Computed values

crystal	space group	method	heat capacity at constant pressure at 300 K (r2SCAN) [J/(mol K)]
orthorhombic PtSnS	Pca21	r²SCAN, quasi-harmonic to first order, at constant pressure, with the electrons' part, if any	69.9
AuScO2	R-3m	r²SCAN, quasi-harmonic to first order, at constant pressure, with the electrons' part, if any	80.8
triclinic Si3PON5	P1	r²SCAN, quasi-harmonic to first order, at constant pressure, with the electrons' part, if any	134
rhombohedral Zr3O	R32	r²SCAN, quasi-harmonic to first order, at constant pressure, with the electrons' part, if any	91.2
ZrNb3C4	R-3m	r²SCAN+rVV10, quasi-harmonic to first order, at constant pressure, with the electrons' part, if any	152.0
orthorhombic InGaS3	Cmc21	r²SCAN+rVV10, quasi-harmonic to first order, at constant pressure, with the electrons' part, if any	113.0
tetragonal ordered Hf0.75Zr0.25O2	I-42m	r²SCAN, quasi-harmonic to first order, at constant pressure, with the electrons' part, if any	58.5
Fe5Co3	Im-3m	r²SCAN, quasi-harmonic to first order, at constant pressure, with the electrons' part, if any	183.2
FeTiTe	F-43m	r²SCAN, quasi-harmonic to first order, at constant pressure, with the electrons' part, if any	68.7
orthorhombic Mg2ZnS3	Cmc21	r²SCAN+rVV10, quasi-harmonic to first order, at constant pressure, with the electrons' part, if any	132.6
hexagonal RhBO3	P6322	r²SCAN, quasi-harmonic to first order, at constant pressure, with the electrons' part, if any	75.0
cubic Nb3Al2N	P4132	r²SCAN, quasi-harmonic to first order, at constant pressure, with the electrons' part, if any	129.6
monoclinic Hf6C2N5	C2/m	r²SCAN, quasi-harmonic to first order, at constant pressure, with the electrons' part, if any	256
tetragonal Li3NbO4	I-42m	r²SCAN, quasi-harmonic to first order, at constant pressure, with the electrons' part, if any	148.0
tetragonal Cs2Ba3Mo3Re2O20	I41/a	r²SCAN, quasi-harmonic to first order, at constant pressure, with the electrons' part, if any	588
tau-Co20Al3B6	-	r²SCAN, quasi-harmonic to first order, at constant pressure, with the electrons' part, if any	644